When a Pm-3m LaAlO₃(110)/P4mm PbTiO₃(100) heterostructure is calculated with r2SCAN+rVV10 with HSE06 band edges, the VBO (LaAlO₃ − PbTiO₃) is -0.747 eV and the CBO (LaAlO₃ − PbTiO₃) is 1.26 eV.
We ran DFT (r2SCAN) on SnNb₃O₆ [No. 193] and found that its tin 5s occupation number per atom is 1.9, its barycentre of the filled part of the Sn 5s band referenced to the Fermi energy is -5.18 eV, its tin 5p occupation number per atom is 0.8, its barycentre of the filled part of the Sn 5p band referenced to the Fermi energy is -5.15 eV, its niobium 4d occupation number per atom is 3.2 and its barycentre of the filled part of the Nb 4d band referenced to the Fermi energy is -3.31 eV.
When the (10-10) surface plane of SrAs [No. 189] (Sr termination above 2 As, Sr and Sr₂As₂, from the bulk band edges) is calculated with r2SCAN+rVV10, the surface electron affinity (EA) is 2.78 eV.
We ran DFT (r2SCAN) on Ca₂Pt₄ZnAl₃ [No. 115] and found that its electronic density of states N(EF) with SO coupling is 0.35 per eV per atom and its spin-orbit-corrected cohesive energy E_coh is 4.71 eV/atom.
We ran r2SCAN+rVV10 on Fd-3m C(110) grown on I4/mcm Ba₃SiO₅(001), fit 2 and found that its smallest cross-interface atomic separation is 1.29 Å.
We ran PBEsol+DMFT at 600 K with a fixed double counting, paramagnetic on FeBe [No. 123] and found that its gap in the paramagnetic DMFT spectral function is 0.0 eV, its largest DMFT instantaneous local moment m_inst along the spin quantisation axis is 2.03 μB and its largest long-lived local moment of the paramagnet along a single axis from dynamical mean-field theory is 1.36 μB.
We ran r2SCAN with HSE06 band edges on gallium-site magnesium in CdGa₄P₄S [No. 160] (Wyckoff position 3a at (0, 0, 0.59), chemical potentials most favourable to the defect) and found that its defect formation energy at the valence band maximum (q = 0) is 1.59 eV and its defect formation energy at the valence band maximum (q = -1) is 1.65 eV.
When RbBiBr₄ [No. 15] is calculated with r2SCAN+rVV10 shifted to the HSE06 gap, the zero-frequency electronic refractive index is 1.98, the ε∞ is 3.92, the n(589 nm) is 2.07, the birefringence in the long-wavelength limit is 0.049, the birefringence (λ = 589 nm) is 0.049 and the Abbe no. is 14.
When MgZr₃O [No. 221] is calculated with DFT (PBEsol), the lowest zone-center optical phonon frequency (negative if imaginary) is 79.74 1/cm.
We ran GFN1-xTB (tight binding) on Ge₃Si₂C [No. 156] ((11-20) biaxial strain, ε = +1.6%) and found that its V/N is 20.1 Å3/atom.
We ran r2SCAN+rVV10 on Tl₃Ac₂PuSe₆ [No. 12] and found that its calculated direct gap Eg^dir is 0.99 eV.
When KInI2 [P4/mmm] is calculated with r2SCAN+rVV10 shifted to the HSE06 gap, the refractive index for 589 nm light polarised normal to the c axis is 2.57 and the refractive index n in the crystallographic c direction at λ = 589 nm is 2.58.
When NaAgAl₂S₄ [No. 82] (+2% biaxial (001) strain at constant perpendicular cell length) is calculated with N12, the calculated minimum vertical band gap is 2.856 eV.
When zirconium-site vanadium in amorphous O₆₆.₆₇Zr₁₆.₆₇Si₁₆.₆₇ (arithmetic mean over sites) is calculated with hybrid DFT (HSE06) (remark: this method failed its lab check; a learned potential made the glass), the (+/0) charge transition level above the VBM is 1.87 eV, the (+/0) charge transition level below the CBM is 3.70 eV, the (0/-) charge transition level above the VBM is 3.14 eV, the (0/-) charge transition level below the CBM is 2.43 eV, the (-/2-) charge transition level above the VBM is 4.97 eV and the (-/2-) charge transition level below the CBM is 0.60 eV.
We ran DFT (r2SCAN) on a dilute La solute in LaZr35 [P6/mmm] and found that its dopant heat of solution ΔH_sol is 0.77 eV, its enthalpy of solution of the dopant at saturation is 0.77 eV, its impurity relaxation volume Ω_rel is 8.5 Å3 and its Eb (solute–vacancy) is 0.69 eV.
When Si₂C₃ [No. 44] is calculated with DFT (r2SCAN) (remark: doubtful: it includes the strain energy of another functional's geometry), the formation enthalpy is 0.48 eV/atom.
We ran DFT (r2SCAN) on Sc₂Ti₂O₇ [No. 12] and found that its highest phonon frequency ω_max is 995 1/cm, its highest long-wavelength LO phonon frequency ωLO is 995 1/cm, its phonon band centre is 387 1/cm, its Debye temperature θD from the average phonon frequency is 742 K, its largest phonon band gap is 14 1/cm and its zero-point vibrational energy is 72.0 meV atom⁻¹.
When C₁₆H₂₆FeSe₂Si₂ [No. 2] is calculated with r2SCAN+rVV10, the E_above_hull is 130 meV atom⁻¹, the cohesion energy is 4.44 eV/atom and the mass density is 1.71 g/cm3.
When Hf3O [R32] is calculated with DFT (r2SCAN), the electronic density of states at the Fermi level N(EF) is 0.29 per eV per atom.
We ran r2SCAN+rVV10 on FrTl₃Br₄ [No. 65] and found that its E_above_hull is 59 meV atom⁻¹, its mass density is 6.11 g/cm3 and its formation energy with SOC is -1.090 eV/atom.
We ran r2SCAN+U on Na₃NiOs₂O₉ [No. 164] and found that its size of the spin moment per nickel atom with spin-orbit interaction included is 1.73 μB and its size of the spin moment per osmium atom with spin-orbit interaction included is 0.22 μB.
When BaMgAuGa₂ [No. 44] is calculated with DFT (r2SCAN), the G is 28.3 GPa, the E is 72.3 GPa, the Poisson coefficient is 0.28, the mass density is 6.99 g/cm3, the bulk modulus (K) is 54.7 GPa and the elastic anisotropy (universal index) is 0.37.
When Ca7In10 [R-3m] is calculated with DFT (r2SCAN), the electronic density of states at the Fermi level N(EF) is 0.41 per eV per atom.
We ran r2SCAN + SOC on CrNi₂Rh₅ [No. 139] and found that its spin magnetization is 0.11 T.
We ran DFT (r2SCAN) on the (520) surface plane of SrPtSi [No. 198] and found that its work function is 3.50 eV.
When YbBi2O4Cl [P4/mmm] is calculated with DFT (r2SCAN), the DOS effective mass md* of the conduction band is 15 m0, the conduction band effective density of states Nc at 300 K is 1.5e+21 cm^-3, the energy distance to the next-lowest conduction band with the same spin orientation is 0.81 eV, the hole eff. mass is 5.6 m0, the hole DOS effective mass is 7.3 m0 and the effective density of states in the valence band at 300 K is 4.9e+20 cm^-3.
When Ba₈Sc₂Cr₄Hf₅V₂As₂O₂₀ [No. 123] is calculated with DFT (r2SCAN), the calculated VBM–CBM gap is 0.00 eV.
When RbNaCuBr₄ [No. 2] is calculated with r2SCAN+U+rVV10, the E_above_hull is 48 meV atom⁻¹ and the mass density is 3.81 g/cm3.
We ran PET-MAD-S 1.6 (machine-learned potential) on BaZnAlSi₂ [No. 119] and found that its lowest zone-center optical phonon frequency (negative if imaginary) is 104.5 1/cm.
When K₂C₆O₄Br₂·2H₂O [No. 14] is calculated with r2SCAN+rVV10, the stiffness coefficient c44 is 12.2 GPa, the stiffness coefficient c55 is 9.5 GPa, the stiffness coefficient c66 is 12.2 GPa, the stiffness coefficient c15 is -4.2 GPa, the stiffness coefficient c25 is -2.3 GPa and the stiffness coefficient c35 is -9.0 GPa.
When HfZrTi₂As₂ [No. 63] is calculated with DFT (r2SCAN), the transverse wave speed cT in a polycrystalline solid is 3.062 km s⁻¹ and the Debye characteristic temperature from elastic data is 391.5 K.
We ran DFT (r2SCAN) on NbRuAu [No. 63] and found that its absolute value of the nuclear quadrupole coupling constant of ruthenium is 51.4 MHz and its highest-frequency Ru NQR line is 14.7 MHz.